With r2SCAN, we obtain for hexagonal YRuP (space group #189) a unit cell volume (Z = 3) of 152.9 Å³.

With PBEsol, we obtain for tetragonal Co$_{2}$Ag$_{5}$Al (space group #99) a cell volume of 118.0 Å³, a number of atoms in the cell of 8 and a volume per atom of 14.75 Å³.

Calculations on hexagonal MgCd$_{2}$Te$_{3}$ (space group #186) with PET-OMAD-S+D3(BJ) (machine-learned potential) yield a volume of the unit cell of 392.1 Å³ and a number of atoms in the cell of 12.

Calculations on cubic ordered Ta$_{0.5}$Nb$_{0.5}$W (space group #216) with PBEsol yield a unit cell volume of 263.4 Å³ and a number of atoms in the cell of 16.